DFT results

[r2SCAN+rVV10 with HSE06 band edges] rhombohedral NaInSe2(10-14) on a hexagonal TlInS2(10-12) substrate: valence-band edge of NaInSe2 above that of TlInS2 = -0.47 eV, conduction-band edge of NaInSe2 above that of TlInS2 = 0.53 eV
[DFT-r2SCAN] Rb2Pu3TiO12 [R-3m]: electron band mass = 36.00 m_0
[DFT-r2SCAN] ScHfPd2 [P4/mmm]: unscreened Drude ħω_p = 6.17 eV, smallest eigenvalue of the unscreened plasma frequency tensor = 6.03 eV, lowest volume plasmon energy Ep = 11.62 eV, LSPR quality factor −ε′/ε″ (λ = 633 nm) = 0.95, percentage of solar radiation absorbed by an opaque slab = 37 %, T_lum (film thickness 10 nm) = 57 %
[DFT-r2SCAN] YZr2B6 [P6/mmm], spin-orbit: if heavy: electrical resistivity of a square nanowire 8 nm wide at 300 K (r2SCAN, with any SOC correction) = 22.6 μΩ cm
[DFT-HSE06] CuAlSeS [I212121], Se vacancy: (0/2+) charge transition level above the VBM = 0.53 eV, (0/2+) charge transition level below the CBM = 2.10 eV, (1-/0) charge transition level above the VBM = 1.78 eV, (1-/0) charge transition level below the CBM = 0.85 eV, (2-/1-) charge transition level above the VBM = 2.36 eV, (2-/1-) charge transition level below the CBM = 0.26 eV
[DFT-r2SCAN] Bi12HfO20 [I23], (001) biaxial strain, ε = +3.6%: electron band mass = 0.58 m_0
[DFT-r2SCAN] CsK2NpO4 [C2/m]: formation energy = -2.42 eV per atom
[r2SCAN+rVV10] Cu2At3 [Imm2]: unscreened Drude ħω_p = 2.76 eV, smallest eigenvalue of the unscreened plasma frequency tensor = 2.69 eV, lowest volume plasmon energy Ep = 1.47 eV, transparency window width above the plasmon energy = 1.83 eV, percentage of solar radiation absorbed by an opaque slab = 69 %, T_lum (film thickness 10 nm) = 92 %
[r2SCAN shifted to the HSE06 gap] elpasolite Cs2KEuF6: RI (long-wavelength limit) = 1.42, high-frequency dielectric constant = 2.01, real refractive index (589 nm) = 1.42, νd = 120, threshold energy for direct absorption of 1 per micrometer = 5.34 eV, calculated absorption onset energy minus bandgap = 0.03 eV
[DFT-r2SCAN] CaScPt2Zn2 [P-3m1]: absorption cross section per unit volume of a small sphere in water from 400 to 700 nm = 19 μm²/μm³, absorption cross section per unit volume of a small sphere in water from 700 to 1350 nm = 6.8 μm²/μm³
[PET-OMat-S+D3(BJ) (machine-learned potential)] ZrTeS4 [P2/m]: Hill shear modulus = 21.59 GPa, E_VRH = 53.54 GPa, Poisson's ratio from the Hill-averaged bulk and shear moduli = 0.240
[DFT-r2SCAN] LaTa2Ru2 [I4/mmm]: optical dielectric constant (real part, 633 nm) = 4.0, ε″(633 nm) = 22
[PET-MAD-S 1.6 (machine-learned potential)] Si2CGe [Pmc21]: V/N = 14.8 Å³ per atom
[DFT-r2SCAN] NpRh3Zn2 [P-3m1]: maximum ρλ over the transport axes = 19.0 ×10⁻¹⁶ Ω m², charge-current spin polarization Pj = -12 %
[r2SCAN+D3(BJ)] antimony(III) telluride [P21/m]: formation energy = -0.06 eV per atom; vs lab value: Sb2Te3 (rhombohedral, R-3m): formation enthalpy -56.5 kJ/mol (298 K)
[DFT-r2SCAN] Ba3Bi(BO3)3 [R-3]: Vzz(Ba) = 7.55 ×10²¹ V/m², EFG asymmetry (Ba) = 0.48, absolute value of the nuclear quadrupole coupling constant of barium = 43.1 MHz, highest Ba NQR frequency = 22.4 MHz, Vzz(B) = 3.05 ×10²¹ V/m², EFG asymmetry (B) = 0.19
[r2SCAN+rVV10] SmH2I [R-3m]: V/N = 18.7 Å³ per atom
[DFT-r2SCAN] RbScPb [P4/nmm]: electron DOS effective mass = 4.5 m_0, effective density of states in the conduction band at 300 K = 2.4e+20 cm⁻³, splitting between the lowest and second-lowest conduction bands = 0.42 eV, effective mass of holes = 2.3 m_0, DOS effective mass m*_DOS (holes) = 5.7 m_0, NV (300 K) = 3.4e+20 cm⁻³
[DFT-r2SCAN] Ba2CaB6O12 [R-3]: elastic modulus c15 = 0.5 GPa
[TPSS] NiAu [R-3m]: V/N = 14.3 Å³ per atom
[r2SCAN+rVV10] cadmium iodide [P-3m1], 300 K: lattice thermal conductivity (κl) along [100] = 1.2 W/m-K, lattice thermal conductivity κl in the b direction = 1.2 W/m-K, c-axis lattice thermal conductivity = 0.40 W/m-K
[r2SCAN+U] TbCrTeO6 [P-31c]: terbium phonon band centre = 124 1/cm, chromium phonon band centre = 332 1/cm, tellurium phonon band centre = 263 1/cm, oxygen phonon band centre = 471 1/cm
[DFT-HSE06] theta-Al2O3 [C2/m], N on O's site next to a vacancy of Al (remark: N_O–v_Al(+4) may not be converged; N_O–v_Al can rearrange into a lower defect; shallow levels aren't counted): maximum stable defect charge q = 4 e
[DFT-r2SCAN] CmCoH6 [R-3m]: occupation n_1s per H atom = 1.1, hydrogen 1s band centre (filled states only, valence band top at zero) = -3.94 eV
[DFT-r2SCAN] ScAuGa2 [Cmcm]: R at λ = 450 nm = 56 %, R at λ = 550 nm = 55 %, R at λ = 633 nm = 56 %, R at λ = 650 nm = 55 %
[DFT-r2SCAN] HfIr2Pd [P4/mmm]: N_5d(EF) of Hf in states/(eV·Hf atom) = 0.17, N_5d(EF) of Ir in states/(eV·Ir atom) = 0.76, N_4d(EF) of Pd in states/(eV·Pd atom) = 0.32
[DFT-HSE06] Rb4CdBr6 [R-3c], (01-12) facet, terminated by half a plane of Rb over Br, from the bulk band edges: surface ionization potential (IP) = 5.46 eV
[DFT-r2SCAN] RuPd7 [Fm-3m]: average Ru Bader charge = 0.40 e, average Pd Bader charge = -0.06 e
[DFT-r2SCAN] SrYCuSi3 [Fmmm]: Vzz(Sr) = 0.50 ×10²¹ V/m², EFG asymmetry (Sr) = 0.05, absolute value of the nuclear quadrupole coupling constant of strontium = 3.65 MHz, highest Sr NQR frequency = 0.609 MHz, Vzz(Y) = -2.03 ×10²¹ V/m², EFG asymmetry (Y) = 0.01
[DFT-r2SCAN] trirutile magnesium antimonate: average Mg Bader charge = 1.77 e, average Sb Bader charge = 3.12 e, average O Bader charge = -1.33 e
[DFT-r2SCAN] La6Ag2Au [P-3m1]: formation energy = -0.27 eV per atom
[r2SCAN+U] Na3Sc3MoO8 [C2/m]: net magnetic moment μ = 0.00 μB/atom